DFT results

With LDA, we obtain for thallium gallium sulfide (TlGaS2) in I222 a volume of the unit cell of 349.2 Å³ and a number of formula units Z of 4. Calculations on the La-Pd-Zn-Al compound La2Pd4ZnAl3 in P-4m2 with r²SCAN yield a conventional cell volume of 196.7 Å³ and a number of formula units Z of 1. Calculations on VNi3GeSi3 in Pm with PET-OMat-S (machine-learned potential) yield a unit cell volume of 103.7 Å³ and a number of atoms in the cell of 8. Calculations on In2GeSTe2 in Fmm2 with MACE-MPA-0 (machine-learned potential) yield a volume of the conventional unit cell (24 atoms) of 669.0 Å³. Calculations on indium scandium oxide (InScO3) in R3c with LDA yield a cell volume (hexagonal axes) of 352.4 Å³, a number of atoms in the cell of 30 and a volume per atom of 11.75 Å³. Calculations on Ir3BSb in P21/m with r2SCAN+rVV10 yield a conventional cell volume (Z = 4) of 294.6 Å³. With r²SCAN, we obtain for Hg2SeS in Cm a volume of the conventional unit cell of 444.3 Å³ and a number of formula units Z of 4. With GFN1-xTB (tight binding), we obtain for hafnium zirconium sulfide (HfZr3S8) in C222 a cell volume of 579.9 Å³, a number of formula units Z of 2 and a volume per atom of 24.16 Å³. Calculations on bismuth copper tin sulfide (BiCu3SnS4) in P1 with r2SCAN+rVV10 yield a volume of the conventional unit cell (Z = 8) of 1495 Å³. With PBEsol, we obtain for rubidium scandium selenide (RbSc5Se8) in C2/m a unit cell volume of 696.2 Å³, a number of atoms in the cell of 28 and a volume per atom of 24.86 Å³. With PET-OMat-S (machine-learned potential), we obtain for barium iron carbide (Ba3FeC4) in P-1 a unit cell volume (8 atoms) of 174.2 Å³ and a volume per atom of 21.78 Å³. Calculations on HfThSi2O8 in I-4m2 with r²SCAN yield a conventional cell volume (24 atoms) of 290.8 Å³. With LDA, we obtain for the Y-Pb compound YPb3 in Pm-3m a unit cell volume of 107.2 Å³ and a number of formula units Z of 1. Calculations on the Mg-Ag-Al-Ga compound Mg8Ag6AlGa in I4/mmm with HISS yield a volume of the conventional unit cell of 595.8 Å³ and a number of formula units Z of 2. Calculations on the Ti-Ta-Fe-Rh compound TiTaFeRh in F-43m with LDA yield a cell volume V (Z = 4) of 222.8 Å³. With r²SCAN, we obtain for magnesium zinc oxide (MgZnO2) in C2/c a conventional cell volume of 304.3 Å³ and a number of formula units Z of 8. With r²SCAN, we obtain for strontium lutetium gold sulfide (SrLuAuS3) in Cmcm a unit cell volume (24 atoms) of 535.0 Å³. Calculations on Ag2Cu3 in R-3m with r²SCAN yield a unit cell volume (hexagonal axes, Z = 3) of 210.3 Å³. With HSE06, we obtain for europium manganese phosphide (EuMn2P2) in P-3m1 (remark: doubtful) a unit cell volume (5 atoms) of 110.8 Å³. With r²SCAN, we obtain for the La-Y-Ga compound LaY3Ga2 in Pmc21 a volume of the conventional unit cell (Z = 2) of 336.2 Å³. With r2SCAN+rVV10, we obtain for C8H16Cl2CuHg2N8 in P-1 a volume of the unit cell (37 atoms) of 430.3 Å³ and a volume per atom of 11.63 Å³. With PET-MAD-S 1.6 (machine-learned potential), we obtain for B4P2AsSb in Cm a unit cell volume of 217.4 Å³ and a number of formula units Z of 2. With HSE06, we obtain for Sb3Ga2N4As in R3m a unit cell volume (hexagonal axes, 30 atoms) of 589.9 Å³. Calculations on the Rb-Cu-Bi compound Rb2CuBi in Cmcm with r2SCAN+SOC yield a volume of the conventional unit cell of 608.3 Å³ and a number of formula units Z of 4.